Simulation summary

When hexagonal Co3Pd (No. 187) (on the lattice of Co3Ni) is calculated with PBEsol+DMFT, the electronic heat capacity coefficient γ is 52.64 mJ/(mol K²).
We ran r2SCAN+rVV10 on Cs2IBr8 (P-1) and found that its energy above hull is 58 meV/atom, its cohesive energy is 2.12 eV/atom, its states at Fermi level is 0.11 per eV per atom, its unenhanced Sommerfeld coefficient is 3.0 mJ/(mol K²), its density is 4.06 g/cm³ and its formation energy with spin-orbit coupling is -0.774 eV/atom.
When U2Os2Zn (Immm) is calculated with r2SCAN, the energy above hull is 0.0 meV/atom, the cohesive energy is 5.93 eV/atom, the states at Fermi level is 1.34 per eV per atom, the unenhanced Sommerfeld coefficient is 15.80 mJ/(mol K²), the density is 16.25 g/cm³ and the formation energy with spin-orbit coupling is -0.247 eV/atom.
When Ba8Rh2Ag (C2/m) is calculated with r2SCAN, the energy above hull is 94 meV/atom, the cohesive energy is 2.86 eV/atom, the states at Fermi level is 0.70 per eV per atom, the unenhanced Sommerfeld coefficient is 18.0 mJ/(mol K²) and the density is 4.66 g/cm³.
We ran r2SCAN on double perovskite Ba2CaO6Te and found that its vibrational entropy (50 K) is 23 J/(mol K), its vibrational entropy (100 K) is 75 J/(mol K), its vibrational entropy (200 K) is 168 J/(mol K), its vibrational entropy (298 K) is 242 J/(mol K), its vibrational entropy (600 K) is 396 J/(mol K) and its vibrational entropy (1000 K) is 518 J/(mol K).
We ran PET-MAD, by thermodynamic integration on ScZr2N3 (P-3m1) and found that its melting point by a universal potential is 3239 K, its heat of fusion by a universal potential is 367.2 kJ/mol and its change of volume on melting by a universal potential is 22.3 %.
We ran harmonic phonons (r2SCAN+U, with PBEsol+U's Born charges) on SnVO4 (Cmmm) and found that its ratio of the lowest phonon gap's upper edge to its lower (1 if there is no gap) by r2SCAN+U is 1, its zero-point energy by r2SCAN+U is 73.2 meV per atom, its vibrational entropy at 298 K by r2SCAN+U is 98.4 J/(mol K) and its harmonic heat capacity at 298 K by r2SCAN+U is 109.8 J/(mol K).
When rhombohedral AuCuLaPd (No. 160) is calculated with r2SCAN, the energy above hull is 71 meV/atom, the cohesive energy is 4.44 eV/atom, the states at Fermi level is 0.35 per eV per atom, the unenhanced Sommerfeld coefficient is 3.32 mJ/(mol K²), the density is 10.08 g/cm³ and the formation energy with spin-orbit coupling is -0.613 eV/atom.
When VTiSe3Te (Pm) is calculated with PBEsol+DMFT, the electronic heat capacity coefficient γ is 26.172 mJ/(mol K²).
We ran PBEsol+DMFT on orthorhombic O6Pt3Tc (No. 65) (+1.5% biaxial strain in the (010) plane) and found that its electronic heat capacity coefficient γ is 6.95 mJ/(mol K²).
When Sc3FeC4 (Immm) (double counting: fixed, bands: r2scan, kelvin: 600) is calculated with r2SCAN+DMFT at 600 K with a fixed double counting, paramagnetic, the paramagnet's gap by DMFT is 0.0 eV, the mass enhancement by DMFT is 1.37, the electronic heat capacity coefficient γ by DMFT, per formula unit is 9.3 mJ/(mol K²), the paramagnet's largest lasting local moment along one axis by DMFT is 0.36 μB and the largest instantaneous local moment along one axis by DMFT is 1.72 μB. Measurements on Sc3FeC4 (Immm) find a band gap of 0 eV (a metal, no gap) and a Sommerfeld coefficient of 16.96 mJ/(mol K²) (from linear C/T vs T^2 fit between 7 and 14 K, specific heat).
When hexagonal Ag3In (No. 187) is calculated with PBEsol, the entropy at 298.15 K is 182.48 J/(mol K).
When amorphous C82Si18 at 2.303 g/cm³ is calculated with r2SCAN+rVV10 (remark: a learned potential made the glass), the vibrational entropy at 300 K is 0.996 k_B per atom and the zero-point energy is 138 meV/atom.
When monoclinic NiS3Y4 (No. 13) is calculated with r2SCAN, harmonic, the vibrational entropy at 298 K by r2SCAN is 252.0 J/(mol K), the highest phonon at Γ without the LO shift by r2SCAN is 286 cm⁻¹, the most imaginary phonon (negative, or 0 if there is none) by r2SCAN is 0 cm⁻¹, the lowest optical phonon at Γ (negative if imaginary) by r2SCAN is 74 cm⁻¹, the mean phonon frequency by r2SCAN is 180 cm⁻¹ and the zero-point energy by r2SCAN is 33.5 meV per atom.
We ran PBEsol+DMFT on monoclinic Ag3Ti2 (No. 12) and found that its electronic heat capacity coefficient γ is 33.050 mJ/(mol K²).
When hexagonal AgGa3Ge2La3 (No. 189) is calculated with r2SCAN, the energy above hull is 141 meV/atom, the cohesive energy is 4.10 eV/atom, the states at Fermi level is 0.49 per eV per atom, the unenhanced Sommerfeld coefficient is 10.35 mJ/(mol K²) and the density is 6.96 g/cm³.
When cubic Na2Rh (No. 225) (at 2 GPa) is calculated with PBEsol+DMFT, the electronic heat capacity coefficient γ is 31.80 mJ/(mol K²).
We ran r2SCAN on orthorhombic B2CaCoRu2 (No. 65) and found that its energy above hull is 60 meV/atom, its cohesive energy is 5.59 eV/atom, its states at Fermi level is 0.49 per eV per atom, its unenhanced Sommerfeld coefficient is 6.90 mJ/(mol K²) and its density is 7.10 g/cm³.
When InGaPAs (P3m1) is calculated with r2SCAN, the lowest optical phonon at the zone centre (negative if imaginary) is 56.98 cm⁻¹, the mean linear thermal expansion coefficient at 300 K is 5.363 10⁻⁶/K, the thermal expansion coefficient across the c axis at 300 K is 5.490 10⁻⁶/K, the thermal expansion coefficient along the c axis at 300 K is 5.108 10⁻⁶/K, the mean Grüneisen parameter at 300 K is 0.712 and the heat capacity at constant pressure at 300 K is 91.72 J/(mol K).
When tetragonal As2CaFe2 (No. 139) is calculated with PBEsol+DMFT at 600 K with a fixed double counting, the magnetic ions' share of the states at the poorer edge of the gap by DMFT, taken as 0 if there is no gap or a wide band sets it is 0.00 % and the electronic heat capacity coefficient by DMFT is 35.5 mJ/(mol K²). In the lab, it shows a Sommerfeld coefficient of 5.4 mJ/(mol K²) (single crystal, relaxation calorimetry).
When rhombohedral CrNb3O24P6 (No. 146) is calculated with r2SCAN+U, the vibrational entropy (50 K) is 37 J/(mol K), the vibrational entropy (100 K) is 133 J/(mol K), the vibrational entropy (200 K) is 343 J/(mol K), the vibrational entropy (298 K) is 534 J/(mol K), the vibrational entropy (600 K) is 983 J/(mol K) and the vibrational entropy (1000 K) is 1374 J/(mol K).
We ran r2SCAN on cubic Ti3V (No. 225) and found that its energy above hull is 0.0 meV/atom, its cohesive energy is 4.69 eV/atom, its states at Fermi level is 0.90 per eV per atom, its unenhanced Sommerfeld coefficient is 8.48 mJ/(mol K²) and its density is 4.79 g/cm³.
We ran r2SCAN on trigonal BaO8P2Sn (No. 147) and found that its vibrational entropy (50 K) is 20 J/(mol K), its vibrational entropy (100 K) is 66 J/(mol K), its vibrational entropy (200 K) is 152 J/(mol K), its vibrational entropy (298 K) is 224 J/(mol K), its vibrational entropy (600 K) is 386 J/(mol K) and its vibrational entropy (1000 K) is 526 J/(mol K).
We ran r2SCAN on boron carbide (B13C2) and found that its vibrational entropy (50 K) is 0 J/(mol K), its vibrational entropy (100 K) is 6 J/(mol K), its vibrational entropy (200 K) is 38 J/(mol K), its vibrational entropy (298 K) is 88 J/(mol K), its vibrational entropy (600 K) is 255 J/(mol K) and its vibrational entropy (1000 K) is 418 J/(mol K).